| Compound | Symmetry | System | Method | Remark | Result |
|---|---|---|---|---|---|
| LiNbO3-type ZnTiO3 | R3c | Cu substituting for Zn, 1 in 8 | LDA+U | - | total spin moment m_s of the cell 1 Bohr magnetons; maximum site-projected spin moment 0.661 Bohr magnetons |
| AuGaZrO4 (gold gallium zirconium oxide) | Cm, #8 | - | r2SCAN | - | average volume per atom 12.8 Å3/atom |
| 2H-zinc monosulfide | - | (11-20) biaxial strain, ε = -3% | CHGNet 0.3.0 (machine-learned potential) | - | energy relative to the unstrained structure 10.46 meV per atom; direction-averaged in-plane stress σ_ip (positive for tension) -2.815 GPa |
| TbPd2Ge2 (terbium palladium germanide) | I4/mmm, #139 | - | r2SCAN | metallic, and in good metals electrons carry most of the heat | ratio of bulk modulus to shear modulus 3.08; longitudinal sound velocity 4.35 km/s; transverse sound velocity 2.07 km/s; average elastic wave velocity v_m 2.33 km/s; T_Debye 264 K; minimum lattice thermal conductivity κ_min 0.68 W/mK |
| CoNi3Si8 | I4/mmm | - | r2SCAN | - | K_0 179 GPa |
| palladium difluoride | Pbca, #61 | - | r2SCAN | - | first-neighbor distance r(Pd–F) 1.99 angstrom |
| sodium orthotitanate | P-1, #2 | - | r2SCAN + SOC | - | r2SCAN-calculated gap including spin-orbit effects 3.98 eV |
| double perovskite Ba2MgWO6 | Fm-3m | gap: HSE06, wavelength: 193, period: 100, width: 30, height: 150 | Meep, on r2SCAN with the gap of HSE06 | - | wire grid polarizer contrast ratio at 193 nm 25.0 dB; TM transmittance of the wire-grid polarizer at 193 nm 28 % |
| Y2CuSb4 | P-4m2 | - | r2SCAN+rVV10 | - | λ_dip (reflectance) 480 nm; reflectivity at the dip 42 % |
| Ba6As2PTe | P21/c, #14 | - | r2SCAN+rVV10 | - | DOS(E_F) (with SOC) 0.32 per eV per atom |
| Mn2CrTe4 (manganese chromium telluride) | Imma, #74 | - | HSE06 | - | computed energy gap for one spin direction 1.11 eV |
| film of SmRh (100) on Ti2AlN (0001) | - | - | r2SCAN+rVV10 | - | ideal work of separation (W_sep) 5.03 J/m^2; shortest interfacial contact distance 2.33 angstrom; V_CPD -0.54 eV |
| MoPt2Se6 (molybdenum platinum selenide) | C2/m, #12 | - | r2SCAN+rVV10 | - | average volume per atom 21.6 Å3/atom |
| Cr3RhAs4 (chromium rhodium arsenide) | P2/m, #10 | - | r2SCAN | - | total magnetic moment per atom 0.44 μB per atom |
| K3FeO3 (potassium iron oxide) | C2/m, #12 | - | HSE06 | - | ion-clamped dielectric constant 2.86; refraction index 1.69; optical anisotropy Δn 0.145; below-gap reflectance 0.066; electronic polarizability 11.4 Å³ per formula unit |
| La3Ru2Au intermetallic | P4/mmm, #123 | - | r2SCAN | - | worst-axis ρ_0λ 25.0 ×10⁻¹⁶ Ω m² |